First-principles data

formula, space group, case, theory, result
beta-BaZn₂As₂, "I4/mmm, No. 139", -, HSE06 + spin-orbit coupling, "σa/τ (undoped, 300 K) 0.0053 ×10¹⁸ per Ω m s; σa/τ (undoped, 600 K) 0.20 ×10¹⁸ per Ω m s; σa/τ (undoped, 900 K) 0.93 ×10¹⁸ per Ω m s; intrinsic σ/τ along c at 300 K 0.0067 ×10¹⁸ per Ω m s; intrinsic σ/τ along c at 600 K 0.22 ×10¹⁸ per Ω m s; intrinsic σ/τ along c at 900 K 0.81 ×10¹⁸ per Ω m s"
EuHg, "Pm-3m, No. 221", relaxed from Pnma, HSE, spin polarization ratio near the Fermi energy 0.03 %; maximum site-projected spin moment 7.032 μ_B
Sc₄Cu₃Ga₁₆, "P4/mmm, No. 123", -, r²SCAN, atomic volume 16.7 Å³ per atom
LiTl₂FeF₆, "Fm-3m, No. 225", -, HSE, calculated maximum gap around the Fermi energy 3.739 eV; calculated energy gap between occupied and unoccupied states 3.739 eV; maximum site-projected spin moment 4.270 μ_B
RaCuSi₂O₆, "I4/mmm, No. 139", -, r²SCAN, mn* parallel to the (001) plane 36 m_e
Mg₄ZnGa₃, "P4/mmm, No. 123", -, r²SCAN, shortest Mg–Ga bond length 2.86 angstrom; shortest Mg–Zn bond length 2.86 angstrom
AgTiSnS4, Imma, -, r²SCAN, DOS(EF) (with SOC) 0.26 per eV per atom
RbMg₄Mn₆O₁₅, "Im-3m, No. 229", -, r²SCAN, magnon energy bandwidth 169 meV; spin wave stiffness D 227 meV Å²; micromagnetic exchange constant 6.7 pJ/m